AuIn (space group P63/mmc) was studied in SevenNet-0 (machine-learned potential), where its cell volume equals 93.97 Å³ and its number of formula units Z equals 2.
Within GGA-PBE, PbSiGe2 (space group R3m) is found to have a conventional cell volume (hexagonal axes, Z = 3) of 335.0 Å³ and a volume per atom of 27.92 Å³.
rock salt niobium nitride was studied in rev-vdW-DF2, where its volume of the conventional unit cell equals 85.78 Å³ and its number of atoms in the cell equals 8.
Within MS-PBEl, LaIrSb (space group I41md) is found to have a cell volume V of 298.7 Å³ and a number of formula units Z of 4.